Computed values

According to PBEsol+DMFT, As<sub>Co</sub> in beta-CoGa (1/16 substitution) has a largest lasting moment of a d shell in the paramagnet of 0.314 μB and a largest instantaneous moment of a d shell of 1.407 μB. According to PBEsol+DMFT, VRuAgZn (F-43m) has a largest lasting moment of a d shell in the paramagnet of 1.084 μB, a largest instantaneous moment of a d shell of 2.175 μB and a mass enhancement of the quasiparticles of 1.785. At the PBEsol+DMFT level, BaNiSe<sub>2</sub>O<sub>8</sub> (R-3) shows a largest lasting moment of a d shell in the paramagnet of 1.877 μB and a largest instantaneous moment of a d shell of 1.912 μB. According to PBEsol+DMFT, the (10-10) surface plane of Fe<sub>3</sub>Co<sub>2</sub>Pt (P-3m1) (7.0 Å slab) has a largest lasting moment of a d shell in the paramagnet of 2.750 μB and a largest instantaneous moment of a d shell of 2.898 μB. At the PBEsol+DMFT level, HfZrCoNi (Amm2) shows a largest lasting moment of a d shell in the paramagnet of 0.112 μB, a largest instantaneous moment of a d shell of 1.429 μB and a mass enhancement of the quasiparticles of 1.120. At the PBEsol+DMFT level, Ru<sub>2</sub>Ni<sub>3</sub>Ag (P4/mmm) (lattice fixed to that of Fe<sub>2</sub>Ni<sub>3</sub>Ag) shows a largest lasting moment of a d shell in the paramagnet of 0.192 μB, a largest instantaneous moment of a d shell of 1.566 μB and a mass enhancement of the quasiparticles of 1.412. According to PBEsol+DMFT, Co<sub>3</sub>In<sub>2</sub>Ge<sub>2</sub> (Immm) has a largest lasting moment of a d shell in the paramagnet of 0.239 μB, a largest instantaneous moment of a d shell of 1.383 μB and a mass enhancement of the quasiparticles of 1.483. At the PBEsol+DMFT level, LiTiRhPb (F-43m) (under 5 GPa) shows a largest lasting moment of a d shell in the paramagnet of 0.027 μB and a largest instantaneous moment of a d shell of 1.637 μB.